Simulation summary

Formula, Space group, Case, Method, Remark, Result
lithium tetrachloroaluminate, P2₁/c, -, r2SCAN, -, hole mass (at 3° from a) 8.7 m_e; hole mass (along b) 11 m_e; hole mass (at 3° from the normal to the ab plane) 22 m_e
ordered HfAs₀.₅P₀.₅, R3m, "Cᵢ⁰ center, periodic cell with 52 atoms", r2SCAN+SOC, -, density of states within about 0.4 eV of the Fermi level 0.196 states/eV per atom
InAl3SbAs3, P3m1, -, LDA, -, formation energy -0.3 eV per atom
RbAuP, Cmce, -, r2SCAN+rVV10, -, electron mass (along a) 0.31 m_e; electron mass (along c) 0.88 m_e; electron mass (along b) 1.0 m_e
La₆TiGe₂S₁₄, P3, -, r2SCAN, -, energy above hull 0.0 meV/atom; cohesive energy 5.31 eV/atom; density 4.49 g/cm³
potassium calcium carbonate fluoride, P6̄m2, holes, HSE06 + SOC, -, Seebeck coefficient at 300 K (doping 1e+18 per cm³) 644 μV/K; Seebeck coefficient at 300 K (doping 1e+19 per cm³) 445 μV/K; Seebeck coefficient at 300 K (doping 1e+20 per cm³) 247 μV/K; Seebeck coefficient at 300 K (doping 1e+21 per cm³) 66 μV/K
aluminum niobate, Cmmm, lattice fixed to that of TiNbO₄, r2SCAN, -, lowest optical phonon at the zone centre (negative if imaginary) -74.12 cm⁻¹
PbTiO₃/AgNbO₃ on AgNbO₃(001), -, -, a dielectric-dependent hybrid + SOC, this method failed a lab check: barrier for electrons, electron barrier from the first layer into the second -0.454 eV
Li₃Sc₃ZrSe₈, R3̄m, -, r2SCAN + SOC, -, valence split off energy 0.44 eV; valence spin splitting 0.00 meV; valence spin splitting coefficient α 0.00 eV Å; conduction spin splitting 0.00 meV; conduction spin splitting coefficient α 0.00 eV Å
BaAuP, P6̄m2, +1% [0001] uniaxial strain, LDA, -, calculated band gap 0.0 eV
Mo2Zn9Ga3, P-3m1, (11-20) surface, r2SCAN, -, work function 4.3 eV
Y₆NpO₁₂, R3̄, -, r2SCAN, -, distance to the next valence band of its spin 0.44 eV; distance to the valence top of the other spin 0.45 eV
LaCo₂AlC, Cmcm, -, r2SCAN, -, elastic constant (C44) 40.5 GPa; elastic constant (C55) 84.1 GPa; elastic constant (C66) 56.7 GPa
Rb2ThPbS4, P2/m, -, PBEsol, -, elastic Debye temperature 219.8 K
Co₃NiMn₄, Im3̄m, -, MS0, -, density of states within about 0.2 eV of the Fermi level 0.586 states/eV per atom; spin polarisation near the Fermi level 76.54 %; largest spin moment on one atom 3.234 μB
Sr₃Th₃PuN₈, R3̄m, -, r2SCAN, -, energy above hull 73 meV/atom; cohesive energy 5.71 eV/atom; density 7.84 g/cm³; formation energy with spin-orbit coupling -1.422 eV/atom